DFT results

Formula & Space group & Case & Functional & E_vac − E_VBM [eV] \\
\hline
NaGdO2 & No. 141 & (100) facet, NaGdO2 termination above NaGdO2, from the bulk band edges & r2SCAN meta-GGA & 4.55 \\
cubic BaCl2 & Fm-3m & (110) surface, ending in BaCl2 over BaCl2, from the bulk band edges & HSE06 hybrid DFT & 7.51 \\